Computed values

Crystal; Theory; Ratio of POP to total scattering rate for electrons in the pristine crystal at T = 900 K [%]; Ratio of the maximum n-type power factor along the best axis to the worst-axis power factor at the same carrier concentration (AMSET, 900 K); AMSET power factor at 900 K and optimal electron doping along the most favourable axis [μW/(cm K²)]; Electrical conductivity at an electron concentration of 10¹⁹ cm⁻³ and 900 K (AMSET) [S/cm]; Electron mobility at n = 10¹⁹ cm⁻³ and 900 K (AMSET) [cm²/Vs]
B1 scandium(III) nitride; AMSET without the carriers' screening of phonons (r²SCAN's bands fitted to HSE06's, with spin-orbit coupling); 98; 1.0; 24.7; 72; 45